{"compound": "Al8C32PN15H32Br24", "space_group": "P1", "method": "hybrid DFT (HSE06)", "theoretical electronic band gap [eV]": 3.35}
{"compound": "Sr3LaScN4", "space_group": "P21/c", "method": "DFT (r2SCAN)", "decomposition energy ΔEd (compound minus competing phases) [meV/atom]": 52, "energy of cohesion [eV per atom]": 4.76}